First-principles data

| crystal | space group | method | result |
|---|---|---|---|
| lithium silver magnesium bromide (LiAgMgBr₄) | Imma, #74 | r2SCAN+rVV10 | Bader volume averaged over Li sites 3.9 Å^3; Bader volume averaged over Ag sites 24.2 Å^3; Bader volume averaged over Mg sites 6.0 Å^3; Bader volume averaged over Br sites 36.2 Å^3 |
| YRh2Ge2 | I4/mmm | r2SCAN meta-GGA | Bader volume averaged over Y sites 15.5 Å^3; Bader volume averaged over Rh sites 18.8 Å^3; Bader volume averaged over Ge sites 17.0 Å^3 |